Within mBEEF, RuCaBa2O6 (I4/m) (remark: not the ground state) is found to have a magnetic moment of 0.2 μ_B/atom.
Within r²SCAN, Ga4Pt3PdSr2 (P-4m2) is found to have a free-carrier plasma frequency of 4.40 eV, a Fermi velocity vF (rms) of 5.69 ×10⁵ m/s, a product of electrical resistivity ρ and carrier mean free path λ of 15.3 ×10⁻¹⁶ Ω m², a minimum unscreened plasma frequency of 3.09 eV, a ħω_p (max) of 4.92 eV and a ρλ product along the best axis of 11.9 ×10⁻¹⁶ Ω m².
Within HSE, Si on B's site next to a vacancy of N in BN (F-43m) is found to have an E(-/2-) - E_VBM of 4.57 eV and an E_CBM - E(-/2-) of 1.23 eV.
ZrFeBr6 (C2/c) was studied in r2SCAN+U+rVV10, where its mean local plus induced spin moment per Fe atom equals 4 μB.
ZrSeS (Pmn21) was studied in r2SCAN+rVV10, where its density of states effective mass of holes equals 1.4 mₑ, its effective density of states in the valence band at room temperature equals 4.2e+19 cm⁻³ and its ΔE(VB1–VB2) equals 0.00 eV.
CePbTl2Se4 (P2/m) was studied in r2SCAN+rVV10, where its number of 6s electrons per thallium atom in filled states equals 1.9, its thallium 6s band centre (filled states only, valence band top at zero) equals -4.69 eV, its number of 6p electrons per thallium atom in filled states equals 1.0, its number of 6s electrons per lead atom in filled states equals 1.9, its lead 6s band centre (filled states only, valence band top at zero) equals -7.12 eV and its number of 6p electrons per lead atom in filled states equals 1.6.
Al2CoV (P4/mmm) was studied in r²SCAN, where its elastic tensor component C11 equals 289 GPa, its elastic tensor component C12 equals 67.6 GPa, its elastic tensor component C13 equals 123 GPa, its elastic tensor component C33 equals 217 GPa, its elastic tensor component C44 equals 154 GPa and its elastic tensor component C66 equals 97.2 GPa.
ReF6 (Pnma) was studied in r2SCAN+rVV10, where its E_hull equals 0.0 meV/atom, its crystal binding energy relative to isolated atoms equals 4.26 eV/atom, its calculated density equals 5.34 g/cc and its formation energy E_f calculated with spin–orbit coupling (SOC) equals -2.353 eV/atom. When ReF6 (cubic, Im-3m) is measured, the density is 4.06 g/cm³ (crystalline solid).
Within r2SCAN shifted to the HSE06 gap+SOC, AgCsH2I4 (I222) is found to have a n∞ of 2.00, an electronic dielectric constant of 3.98, a refractive index at a wavelength of 589 nm of 2.08, a Δn(λ → ∞) of 0.291, a Δn at 589 nm of 0.347 and an Abbe number of 16.
Within r²SCAN, ordered Ba0.5Sr0.5F (R-3m) (for T = 300 K) (remark: metallic, and in good metals electrons carry most of the heat; the lattice part leaves out scattering by electrons, so may be too high) is found to have a lattice thermal conductivity (kL) of 4.4 W m⁻¹ K⁻¹, a phonon thermal conductivity of the isotopically pure crystal of 4.4 W m⁻¹ K⁻¹, a lattice thermal conductivity including grain-boundary scattering (100 nm grains) of 2.8 W m⁻¹ K⁻¹, a lattice thermal diffusivity (D_lat) of 3.2 mm²/s, a volumetric heat capacity at constant volume of 1.39 MJ/(m³ K) and a heat-capacity-weighted relative anharmonic linewidth (% of phonon frequency) of 2.4.
Pt6La2Sb (C2/m) was studied in r²SCAN, where its Vzz at the La nucleus equals 3.56 ×10²¹ V/m², its EFG asymmetry parameter η at the La site equals 0.45, its magnitude of the La quadrupole coupling constant equals 17.7 MHz, its highest zero-field quadrupole resonance frequency of the La nuclei equals 3.72 MHz, its Vzz at the Sb nucleus equals 3.48 ×10²¹ V/m² and its EFG asymmetry parameter η at the Sb site equals 0.61.
N on O's site in Ba2OTe (P4/nmm) was studied in HSE, where its E(2+/+) - E_VBM equals 0.53 eV, its E_CBM - E(2+/+) equals 2.07 eV, its E(+/0) - E_VBM equals 0.79 eV, its E_CBM - E(+/0) equals 1.81 eV, its E(0/-) - E_VBM equals 1.86 eV and its E_CBM - E(0/-) equals 0.75 eV.
Within r2SCAN with HSE06 band edges, the Ge(001)–Fe3Sn interface (remark: this method failed its lab check) is found to have a ΦBn of 0.56 eV and a ΦBp of 0.09 eV.
NaSn2Cl5 (Pnnm) was studied in r2SCAN+rVV10, where its mean atoms-in-molecules (AIM) charge on Na equals 0.89 e, its mean atoms-in-molecules (AIM) charge on Sn equals 1.32 e and its mean atoms-in-molecules (AIM) charge on Cl equals -0.71 e.
Within r²SCAN, Np3S6H (Cmc21) is found to have a magnetic moment of 1.0 μ_B/atom.
Within GGA-PBEsol, β-NaN3 is found to have an average volume per atom of 15 Å^3/atom.